Q: What does r²SCAN+rVV10 give for GeAsSe (space group Pnna)?
A: The net moment is 0.00 μB per formula unit.

Q: What does WC give for FeCo5Ge2 (space group I4/mmm) (remark: another spin order may be lower)?
A: The total magnetic moment is 8.52 μB per formula unit.

Q: What does DFT (r2SCAN) give for BaAgZn (space group P6_3/mmc, no. 194)?
A: The total spin moment per formula unit is 0.00 μB.

Task: estimate the DFT (r2SCAN) result for CuSeO4 (space group P-1, no. 2).
Answer: net moment 0.00 μB/formula unit

Q: What does DFT (r2SCAN) give for CaFeH3 (space group Pm-3m, no. 221)?
A: The total magnetic moment per formula unit is 1.0 μB.

Q: What does DFT (r2SCAN) give for Cu2NbO3 (space group Pca21) (remark: the magnetic order is undecided)?
A: The magnetic moment is 0.30 μB per formula unit.

Q: What does LDA+U give for FeSbO4 (space group F222, no. 22)?
A: The net magnetic moment is 0.00 μB per formula unit.

Task: estimate the hybrid DFT (HSE06) result for Co2Pd2Fe (space group I4mm, no. 107) (remark: another spin order may be lower).
Answer: total spin moment per formula unit 7.69 μB

Q: What does DFT (r2SCAN) give for wurtzstannite Ag2ZnSnS4?
A: The total magnetic moment per formula unit is 0.00 μB.

Q: What does r²SCAN+rVV10 give for La2HCl3 (space group C2/m, no. 12)?
A: The total magnetic moment per formula unit is 0.00 μB.

Q: What does PBE+U give for Sr2Fe2F9 (space group P2_1, no. 4) (remark: another spin order may be lower)?
A: The total magnetic moment per formula unit is 1.00 μB.

Task: estimate the DFT (r2SCAN) result for LiCu2O2 (space group Pnma, no. 62).
Answer: magnetic moment 0.00 μB per formula unit

Task: estimate the DFT (r2SCAN) result for Na2MoTcO6 (space group I4/m, no. 87).
Answer: net moment per formula unit 0.00 μB

Task: estimate the SCAN+rVV10 result for SnVS3Se (space group P3m1, no. 156) (remark: another spin order may be lower).
Answer: total spin moment 1.14 μB/formula unit

Task: estimate the r²SCAN+rVV10 result for Ir4Ge5 (space group P-4c2, no. 116).
Answer: net moment 0.00 μB per formula unit

Task: estimate the r²SCAN+rVV10 result for In7Cl9 (space group Pa-3, no. 205).
Answer: net magnetic moment 0.00 μB per formula unit

Task: estimate the DFT (r2SCAN) result for Cs2KAu3Bi2 (space group P2_1/m, no. 11).
Answer: magnetic moment per formula unit 0.00 μB

Q: What does DFT (r2SCAN) give for Sr2ScOsO6 (space group P4/mmm, no. 123)?
A: The net magnetic moment is 0.00 μB/formula unit.

Task: estimate the DFT-PBEsol result for CsRbLiDyBr6 (space group Pmmm, no. 47) (remark: another spin order may be lower).
Answer: magnetic moment 5.0 μB/formula unit

Q: What does DFT (r2SCAN) give for LaAuZn4Si2 (space group P4/mmm, no. 123)?
A: The magnetic moment is 0.00 μB/formula unit.

Task: estimate the DFT (r2SCAN) result for TlSc3S5 (space group P2_1/m, no. 11).
Answer: net moment 0.00 μB per formula unit

Task: estimate the DFT (r2SCAN) result for 1144-type KCaFe4As4.
Answer: total spin moment 0.00 μB per formula unit

Task: estimate the DFT (r2SCAN) result for LiCaPO4 (space group P31c, no. 159).
Answer: total spin moment 0.00 μB per formula unit

Task: estimate the DFT-PBE result for Ba2S3 (space group Immm, no. 71).
Answer: net moment 0.00 μB/formula unit

Task: estimate the DFT-PBE result for rock-salt ScSb (space group Fm-3m).
Answer: net magnetic moment 0.00 μB per formula unit

Q: What does TM give for LaMn2Si2 (space group I4/mmm, no. 139) (remark: other calculations of this phase find no net moment)?
A: The total spin moment is 3.75 μB per formula unit.

Task: estimate the DFT (r2SCAN) result for La4O4Se2S (space group Amm2, no. 38).
Answer: net magnetic moment 0.00 μB/formula unit

Task: estimate the DFT (r2SCAN) result for ZnAl2SnN4 (space group I-42m, no. 121).
Answer: total magnetic moment 0.00 μB per formula unit

Q: What does DFT (r2SCAN) give for Sc3Zr2N5 (space group C2/m)?
A: The total spin moment is 0.00 μB/formula unit.

Q: What does r²SCAN+rVV10 give for RaMgBiSb (space group P4/nmm)?
A: The total magnetic moment is 0.00 μB per formula unit.

Task: estimate the optB86b-vdW result for EuCd2P2 (space group P-3m1).
Answer: net moment per formula unit 6.99 μB

Q: What does DFT (r2SCAN) give for GeSe (space group P213)?
A: The total magnetic moment is 0.00 μB/formula unit.